r²SCAN+SOC gives holes in SrUO4 (R-3m) a Seebeck coefficient S at T = 600 K and doping concentration 1e+18 cm⁻³ of 810 μV K⁻¹, a Seebeck coefficient S at T = 600 K and doping concentration 1e+19 cm⁻³ of 611 μV K⁻¹, a Seebeck coefficient S at T = 600 K and doping concentration 1e+20 cm⁻³ of 413 μV K⁻¹ and a Seebeck coefficient S at T = 600 K and doping concentration 1e+21 cm⁻³ of 216 μV K⁻¹. r²SCAN+U gives monoclinic CrTi2F9 (C2) a V/N of 14.8 Å^3/atom.